Calculated properties

- LiIn3GaP3TeS (C2): r2SCAN+rVV10 cell volume V 995.2 Å³, number of atoms in the cell 40
- MgHgIrCu3 (R3m): r2SCAN+rVV10 unit cell volume (hexagonal axes) 262.8 Å³, number of formula units Z 3
- VFe2Zn3 (P4/mmm): SevenNet-l3i5 (machine-learned potential) unit-cell volume 77.80 Å³, number of formula units Z 1
- LaSiTe3 (P2_1/c, monoclinic): r2SCAN+rVV10 volume of the unit cell (Z = 4) 641.8 Å³
- CuInXeBr4 (C2/c, monoclinic): r2SCAN+rVV10 unit cell volume 919.5 Å³, number of atoms in the cell 28
- Cr7Ge (Pm-3, cubic): DFT-PBEsol unit cell volume 91.97 Å³, number of atoms in the cell 8
- Zn3InAlSe6 (R3, rhombohedral): r2SCAN+rVV10 cell volume (hexagonal axes, 33 atoms) 802.6 Å³
- InAl2N3 (P3m1, trigonal): DFT-r2SCAN unit cell volume (6 atoms) 72.34 Å³
- HfSn3S8 (Cm, monoclinic): PET-MAD-S 1.6+D3(BJ) (machine-learned potential) volume of the unit cell (Z = 2) 550.1 Å³, volume per atom 22.92 Å³
- Cd5STe4 (R3m): SevenNet-l3i5 (machine-learned potential) unit cell volume (hexagonal axes) 1028 Å³, number of formula units Z 3
- VMo5Ni2 (P-4m2, tetragonal): DFT-r2SCAN cell volume 112.3 Å³, number of formula units Z 1
- BiAsTe2S (P2/m): HSE06+D3(BJ) cell volume V (Z = 2) 268.5 Å³, volume per atom 26.85 Å³